Calculated properties

Mg3MoO6 [R3] was studied in r2SCAN, where its Frohlich binding (hole) equals 318 meV and its Frohlich binding (electron) equals 319 meV. Within r2SCAN, As1 Rh1 S1 [Pca2₁] is found to have a Frohlich binding (hole) of 5 meV and a Frohlich binding (electron) of 5 meV. Within r2SCAN, beta-Ca2SiO4 [P21/c] is found to have a Frohlich binding (hole) of 735 meV and a Frohlich binding (electron) of 164 meV.